Simulation summary

- Pd3Hg (I4/mmm): r2SCAN meta-GGA total spin moment per formula unit 0.00 μB
- Sr6CaMn4O13 (P2_1): r²SCAN+U total spin moment per formula unit 0.00 μB
- LaInSb2 (P4/nmm): r2SCAN meta-GGA total spin moment per formula unit 0.00 μB
- PbBi2CdO6 (R3): vdW-DF3-opt2 total spin moment per formula unit 0.00 μB
- Li5Be2Si2 (P-3m1): r2SCAN meta-GGA total spin moment per formula unit 0.00 μB
- Rh2As3 (Pbcn): DFT (PBE) total spin moment per formula unit 0.00 μB
- palladosilicide (Pd2Si): r²SCAN-L total spin moment per formula unit 0.00 μB
- ZnGeSiO5 (P-1): r2SCAN meta-GGA total spin moment per formula unit 0.00 μB
- Ga2AlN3 (Imm2): r²SCANh total spin moment per formula unit 0.00 μB
- TcIrAl3 (I4mm): revTPSS total spin moment per formula unit 0.00 μB
- NaCl-type SrO: HSEsol total spin moment per formula unit 0.00 μB
- VC (P-6m2): PBEsol+SOC (remark: another spin order may be lower) total spin moment per formula unit 0.56 μB
- TaVO4 (Cmmm): r2SCAN meta-GGA total spin moment per formula unit 0.00 μB
- La2Mo2C3 (C2/m): r2SCAN meta-GGA total spin moment per formula unit 0.00 μB
- MnCoP8 (P-1): r2SCAN meta-GGA total spin moment per formula unit 0.00 μB
- Mo4Cr3 (I4/mmm): r2SCAN meta-GGA total spin moment per formula unit 0.00 μB